First-principles data

Ge2ON2 (space group Cmc21), O interstitial, Δμ from equilibrium with the host's decomposition products
functional: r²SCAN with HSE06 band edges
remark: further charges may be stable
formation energy with Fermi level in mid gap: 3.82 eV

ordered Ba0.5Ca0.5Te2 (space group P4/nbm), N-on-Te substitution, under the most favorable growth conditions for the defect
functional: r²SCAN+rVV10 with HSE06 band edges
formation energy with Fermi level in mid gap: 3.60 eV

Zr2Pt2GaBi (space group I-42d), H interstitial defect, under the most favorable growth conditions for the defect
functional: r²SCAN with HSE06 band edges
formation energy with Fermi level in mid gap: 1.25 eV

Ge3Si13 (space group P1), Ga on Ge's site, site 1a at 0.5 0.82 0.06, in the growth that favours it most
functional: r²SCAN with HSE06 band edges
formation energy with Fermi level in mid gap: 0.34 eV

wurtzite-derived Mg2PN3, vanadium-on-Mg substitution, under the most favorable growth conditions for the defect
functional: r²SCAN with HSE06 band edges
formation energy with Fermi level in mid gap: 1.73 eV

TbHo3S6 (space group P21/m), N-on-S substitution, Wyckoff position 2e (0.4, 0.25, 0.56), at the chemical potential limit most favorable to the defect
functional: r²SCAN with HSE06 band edges
remark: further charges may be stable
formation energy with Fermi level in mid gap: 1.33 eV

fluorite CaF2, Y-on-Ca substitution, under the most favorable growth conditions for the defect
functional: r²SCAN with HSE06 band edges
remark: further charges may be stable
formation energy with Fermi level in mid gap: -2.65 eV

InAsSe3 (space group C2/m), F-on-Se substitution, Wyckoff position 4i (0.32, 0, 0.41), at the chemical potential limit that most favours the defect
functional: r²SCAN+rVV10 with HSE06 band edges
formation energy with Fermi level in mid gap: 0.15 eV